First-principles data

At the r2SCAN+rVV10 with HSE06 band edges level, RbLuSe2(0001) (R-3m)/RbHoSe2(0001) (R-3m), coincidence cell 2 (remark: 4f levels left out) shows a barrier height for holes going from RbLuSe2 to RbHoSe2 of 0.0987 eV and a barrier height for electrons going from RbHoSe2 to RbLuSe2 of 0.189 eV.
According to r2SCAN+rVV10 with HSE06 band edges, Cs2S(100) (Pnma)/GaN(11-20) (P63mc) has a barrier height for holes going from Cs2S to GaN of 0.559 eV and a barrier height for electrons going from GaN to Cs2S of 0.577 eV.
At the r2SCAN+rVV10 with dielectric-dependent hybrid r2SCAN band edges level, AlInAs2(112) (P-4m2) [zincblende (110)]/CdSe(110) (F-43m), coincidence cell 2 (remark: not checked against measurements) shows a barrier height for holes going from AlInAs2 to CdSe of 0.77 eV and a barrier height for electrons going from CdSe to AlInAs2 of 0.60 eV.
At the r2SCAN+rVV10 with HSE06 band edges level, NaHoS2(10-14) (R-3m)/WSe2(0001) (P63/mmc) (remark: 4f levels left out) shows a barrier height for holes going from NaHoS2 to WSe2 of -0.635 eV and a barrier height for electrons going from WSe2 to NaHoS2 of 1.06 eV.
According to HSE06, I-42d CuInSe2(110) on F-43m AlAs(110) has a barrier height for holes going from CuInSe2 to AlAs of 0.18 eV.
According to r2SCAN+rVV10 with HSE06 band edges, RbHgF3(100) (Pm-3m)/MoTe2(0001) (P63/mmc), coincidence cell 2 has a barrier height for holes going from RbHgF3 to MoTe2 of -0.725 eV and a barrier height for electrons going from MoTe2 to RbHgF3 of 0.290 eV.
At the r2SCAN+rVV10 with HSE06 band edges level, BaZnOS(010) (Cmcm)/SrS(100) (Fm-3m) shows a barrier height for holes going from BaZnOS to SrS of -0.749 eV and a barrier height for electrons going from SrS to BaZnOS of -0.787 eV.
At the r2SCAN+rVV10 with HSE06 band edges level, Pnma Ca3AsN(100) on Fm-3m KI(110) shows a barrier height for holes going from Ca3AsN to KI of 3.83 eV and a barrier height for electrons going from KI to Ca3AsN of 0.75 eV.
According to r2SCAN+rVV10 with HSE06 band edges, SrZrO3(110) (Pm-3m)/SrMg2Sb2(0001) (P-3m1) has a barrier height for holes going from SrZrO3 to SrMg2Sb2 of -3.60 eV and a barrier height for electrons going from SrMg2Sb2 to SrZrO3 of -0.0430 eV.
According to r2SCAN+rVV10 with HSE06 band edges, MgO(100) (Fm-3m)/KCl(100) (Fm-3m) has a barrier height for holes going from MgO to KCl of 0.967 eV and a barrier height for electrons going from KCl to MgO of 1.07 eV.
At the r2SCAN+rVV10 with HSE06 band edges level, Ba2ZnAs2(010) (Ibam)/NdPdBi(100) (F-43m) (remark: 4f levels left out) shows a barrier height for holes going from Ba2ZnAs2 to NdPdBi of -1.07 eV and a barrier height for electrons going from NdPdBi to Ba2ZnAs2 of -0.16 eV.
At the r2SCAN+rVV10 with HSE06 band edges level, NiO(100) (Fm-3m)/TiO2(100) (P42/mnm) shows a barrier height for holes going from NiO to TiO2 of 0.754 eV and a barrier height for electrons going from TiO2 to NiO of 2.01 eV.